First-principles data

Formula & Symmetry & Method & Result \\
\hline
PbSe6Sn4Zn & P2/m & r2SCAN & conventional cell volume 320.2 Å³; number of formula units Z 1 \\
BrCdO2Sb & Cmcm & r2SCAN & conventional cell volume (Z = 4) 363.4 Å³; volume per atom 18.17 Å³ \\
AsMg2P3Si2 & C2 & r2SCAN & conventional cell volume 342.2 Å³; number of atoms in the cell 16 \\
Au3Cu2 & Immm & r2SCAN & conventional cell volume (Z = 2) 151.7 Å³ \\
CdSeTeZn & Pmm2 & PBEsol+D3(BJ)+U & conventional cell volume 106.5 Å³; number of formula units Z 1 \\
CGe3Pb2 & Cm & PET-OMAD-S (machine-learned potential) & conventional cell volume 285.1 Å³; number of atoms in the cell 12 \\
1T-tin disulfide & - & PBE+D3(BJ) & conventional cell volume (Z = 1) 67.28 Å³ \\
RbLiSe & P4/nmm & r2SCAN+D3(BJ) & conventional cell volume 155.2 Å³; number of formula units Z 2 \\
B2CaNi2 & C2/c & MACE-MPA-0 (machine-learned potential) & conventional cell volume (Z = 4) 245.0 Å³ \\
Ag6SiZn2 & P-62m & r2SCAN & conventional cell volume 145.3 Å³; number of atoms in the cell 9; volume per atom 16.15 Å³ \\
AcCl6KLi2 & R3 & r2SCAN+rVV10 & conventional cell volume (hexagonal axes, 30 atoms) 705.3 Å³; volume per atom 23.51 Å³ \\
NTi2Zn MAX phase & - & PET-OMat-S (machine-learned potential) & conventional cell volume 106.1 Å³; number of atoms in the cell 8; volume per atom 13.26 Å³ \\
NiPO4 & Cmcm & r2SCAN+U & conventional cell volume 253.0 Å³; number of formula units Z 4; volume per atom 10.54 Å³ \\
AcCo2O6 & C2/m & r2SCAN+U & conventional cell volume (Z = 2) 222.5 Å³ \\
antiperovskite Ca3NSn & - & PBEsol & conventional cell volume 113.5 Å³; number of atoms in the cell 5 \\
NaB & P63/mmc & PET-OMAD-S (machine-learned potential) & conventional cell volume 59.71 Å³; number of formula units Z 2 \\
Ag2HgSnTe4 & I-42m & vdW-DF2 & conventional cell volume 619.3 Å³; number of atoms in the cell 16; volume per atom 38.71 Å³ \\
C5Th7 & Immm & r2SCAN & conventional cell volume (Z = 2) 535.2 Å³ \\
palladium selenate & C2/c & revPBE & conventional cell volume 404.6 Å³; number of formula units Z 4 \\
I7K3Sn2 & I4/mmm & r2SCAN & conventional cell volume 1151 Å³; number of formula units Z 2 \\
CrTiWN3 & P3m1 & TM & conventional cell volume (Z = 1) 56.14 Å³ \\
CaGa2Pd2Sr & P-3m1 & PBEsol & conventional cell volume 130.6 Å³; number of atoms in the cell 6 \\
Bi2Pd3Te2 & P-3m1 & r2SCAN & conventional cell volume 167.7 Å³; number of atoms in the cell 7 \\
NO2TaZn & I4/mcm & MACE-MPA-0+D3(BJ) (machine-learned potential) & conventional cell volume 229.2 Å³; number of formula units Z 4 \\